Formula  Space group  Functional  Plasma frequency along the a axis [eV]  Unscreened plasma frequency along b [eV]  ħω_p,c [eV]  Plasma frequency maximized over polarization directions [eV]
barium zinc tantalum oxide Ba₂ZnTaO₆  Fm3̄m  r²SCAN+rVV10  2.35  2.35  2.35  2.35